Simulation summary

Crystal; Symmetry; Theory; Result
Ba24W7O48S; Fm-3m, No. 225; HSE06; "unit-cell volume 5405 Å³; number of atoms in the cell 320; volume per atom 16.89 Å³"
Hf2CaBaO6; Amm2, No. 38; SevenNet-l3i5 (machine-learned potential); "volume of the unit cell 288.5 Å³; number of formula units Z 2; volume per atom 14.43 Å³"
Ti2La2O5Se; P4/mmm, No. 123; PBEsol; "cell volume 140.7 Å³; number of atoms in the cell 10"
IrW3; Pm-3n, No. 223; MACE-MPA-0 (machine-learned potential); "unit-cell volume 122.3 Å³; number of formula units Z 2"
NiLi2O3; C2/m, No. 12; r2SCAN+U; "cell volume V (Z = 4) 188.9 Å³; volume per atom 7.870 Å³"
Y3Sb2Bi; P-3m1, No. 164; PBEsol; "conventional cell volume 350.2 Å³; number of formula units Z 2"
NiCo3Nb2Si4; C222, No. 21; rMS-RPBEl; "unit cell volume (Z = 2) 253.2 Å³; volume per atom 12.66 Å³"
La3NiSi3; Imm2; r2SCAN; "unit cell volume 330.4 Å³; number of formula units Z 2"
Ru2LaBGe2; P4/mmm, No. 123; AM05; "cell volume V (Z = 1) 95.92 Å³; volume per atom 15.99 Å³"
Ga4N2PAs; Pm, No. 6; PET-OMat-S (machine-learned potential); unit-cell volume (8 atoms) 133.8 Å³
Hg3Cu3P4; P-43m, No. 215; PBEsol; "volume of the unit cell 187.2 Å³; number of atoms in the cell 10"
Bi2HfBaO8; C2/m, No. 12; PBEsol; "unit cell volume 378.5 Å³; number of atoms in the cell 24"